r²SCAN+U predicts that the (110) facet of MgFeSi2O6 (space group No. 15) (outermost layer O, subsurface Fe) has a tensile surface stress averaged over directions of 1.7 N/m.

DFT (r2SCAN) gives Ca3AgGa (space group No. 63) an absorption of a small sphere in water (400 to 700 nm) of 42 μm²/μm³ and an absorption of a small sphere in water (700 to 1350 nm) of 5.8 μm²/μm³.